Simulation summary

1. LaPd2Ga2 (space group P4/nmm): r²SCAN intraband plasma frequency 4.39 eV, rms Fermi velocity ⟨v_F²⟩^(1/2) 4.70 ×10⁵ m/s, ρ$_{0λ}$ product 13.0 ×10⁻¹⁶ Ω m², smallest intraband plasma frequency 2.85 eV, largest intraband plasma frequency 4.99 eV, ρλ product along the best axis 9.97 ×10⁻¹⁶ Ω m²
2. Y$_2$Cr$_4$Ga$_3$C$_3$ (space group C2/c): r²SCAN intraband plasma frequency 1.56 eV, rms Fermi velocity ⟨v_F²⟩^(1/2) 1.84 ×10⁵ m/s, ρ$_{0λ}$ product 42.5 ×10⁻¹⁶ Ω m², smallest intraband plasma frequency 1.21 eV, largest intraband plasma frequency 1.75 eV, ρλ product along the best axis 36.1 ×10⁻¹⁶ Ω m²
3. FrTlH (space group R$\bar{3}$m): r2SCAN+rVV10 intraband plasma frequency 0.49 eV, rms Fermi velocity ⟨v_F²⟩^(1/2) 2.22 ×10⁵ m/s, ρ$_{0λ}$ product 533 ×10⁻¹⁶ Ω m², smallest intraband plasma frequency 0.12 eV, largest intraband plasma frequency 0.59 eV, ρλ product along the best axis 370 ×10⁻¹⁶ Ω m²
4. Y$_2$RhGeSi (space group C2/m): r²SCAN intraband plasma frequency 2.29 eV, rms Fermi velocity ⟨v_F²⟩^(1/2) 3.09 ×10⁵ m/s, ρ$_{0λ}$ product 31.8 ×10⁻¹⁶ Ω m², smallest intraband plasma frequency 1.96 eV, largest intraband plasma frequency 2.47 eV, ρλ product along the best axis 26.8 ×10⁻¹⁶ Ω m²
5. Sc$_6$Cu$_2$O (space group P2$_1$/c): r²SCAN intraband plasma frequency 0.41 eV, rms Fermi velocity ⟨v_F²⟩^(1/2) 1.27 ×10⁵ m/s, ρ$_{0λ}$ product 410 ×10⁻¹⁶ Ω m², smallest intraband plasma frequency 0.37 eV, largest intraband plasma frequency 0.45 eV, ρλ product along the best axis 359 ×10⁻¹⁶ Ω m²
6. Mg5Cu3 (space group P4/mmm): r²SCAN intraband plasma frequency 7.34 eV, rms Fermi velocity ⟨v_F²⟩^(1/2) 11.6 ×10⁵ m/s, ρ$_{0λ}$ product 10.9 ×10⁻¹⁶ Ω m², smallest intraband plasma frequency 6.99 eV, largest intraband plasma frequency 7.51 eV, ρλ product along the best axis 10.2 ×10⁻¹⁶ Ω m²
7. Sr$_2$Au$_6$ZnSn (space group C2/m): r²SCAN intraband plasma frequency 3.98 eV, rms Fermi velocity ⟨v_F²⟩^(1/2) 6.96 ×10⁵ m/s, ρ$_{0λ}$ product 23.2 ×10⁻¹⁶ Ω m², smallest intraband plasma frequency 2.94 eV, largest intraband plasma frequency 4.89 eV, ρλ product along the best axis 16.6 ×10⁻¹⁶ Ω m²
8. Pd$_3$CuAs (space group P2$_1$/m): r²SCAN intraband plasma frequency 3.99 eV, rms Fermi velocity ⟨v_F²⟩^(1/2) 5.04 ×10⁵ m/s, ρ$_{0λ}$ product 16.5 ×10⁻¹⁶ Ω m², smallest intraband plasma frequency 3.31 eV, largest intraband plasma frequency 4.58 eV, ρλ product along the best axis 12.8 ×10⁻¹⁶ Ω m²
9. Cu$_2$ScSe$_3$ (space group C2/m): r²SCAN intraband plasma frequency 2.23 eV, rms Fermi velocity ⟨v_F²⟩^(1/2) 2.87 ×10⁵ m/s, ρ$_{0λ}$ product 29.4 ×10⁻¹⁶ Ω m², smallest intraband plasma frequency 1.55 eV, largest intraband plasma frequency 3.08 eV, ρλ product along the best axis 15.6 ×10⁻¹⁶ Ω m²
10. BaB$_2$C$_2$ (space group P4/mbm): r²SCAN intraband plasma frequency 0.56 eV, rms Fermi velocity ⟨v_F²⟩^(1/2) 2.03 ×10⁵ m/s, ρ$_{0λ}$ product 334 ×10⁻¹⁶ Ω m², smallest intraband plasma frequency 0.52 eV, largest intraband plasma frequency 0.58 eV, ρλ product along the best axis 319 ×10⁻¹⁶ Ω m²
11. Ba$_3$SrPt (space group C2/m): r2SCAN+rVV10 intraband plasma frequency 1.81 eV, rms Fermi velocity ⟨v_F²⟩^(1/2) 3.20 ×10⁵ m/s, ρ$_{0λ}$ product 50.9 ×10⁻¹⁶ Ω m², smallest intraband plasma frequency 1.54 eV, largest intraband plasma frequency 2.09 eV, ρλ product along the best axis 38.4 ×10⁻¹⁶ Ω m²
12. Sc5HfN5 (space group C2/m): r²SCAN intraband plasma frequency 3.74 eV, rms Fermi velocity ⟨v_F²⟩^(1/2) 4.93 ×10⁵ m/s, ρ$_{0λ}$ product 18.4 ×10⁻¹⁶ Ω m², smallest intraband plasma frequency 3.29 eV, largest intraband plasma frequency 3.97 eV, ρλ product along the best axis 16.0 ×10⁻¹⁶ Ω m²